DFT results

monoclinic SnGe (#8)
functional: HSE03
volume per atom: 29.0 Å3/atom

PtPbBiO6 (P312), +2.4% biaxial strain in the (0001) plane
functional: SevenNet-0 (machine-learned potential)
volume per atom: 15.4 Å3/atom